Within derived from a search for surface states (r2SCAN), monoclinic ZnBeGe2N4 [#7] (remark: may differ on a face or cut of like energy) is found to have a semilocal E_g(surface)/E_g(bulk) of 86 %.